| crystal | symmetry | functional | a-axis hole effective mass [mₑ] | hole effective mass along b [mₑ] | hole effective mass along the c axis [mₑ] |
|---|---|---|---|---|---|
| AmK3Si2O7 | Cmcm | r²SCAN | 16 | 25 | 28 |